Calculations on Ga2Li (#74) with r²SCAN, from the optical spectrum yield a plasma energy of the free electrons of 5.51 eV.

With r²SCAN, from the optical spectrum, we obtain for Cu2In5O4Cl4 (Pmmn) a plasma energy of the free electrons of 3.04 eV.

With r²SCAN+rVV10, from the optical spectrum, we obtain for Nb2Se (#12) a plasma energy of the free electrons of 2.47 eV.